Computed values

At the DFT (PBEsol) level, Al3Be (space group Pm-3m, no. 221) shows a unit-cell volume of 57.60 Å³ and a number of formula units Z of 1. According to r2SCAN meta-GGA, pyrite-type PtAs2 has a unit-cell volume of 216.9 Å³ and a number of atoms in the cell of 12.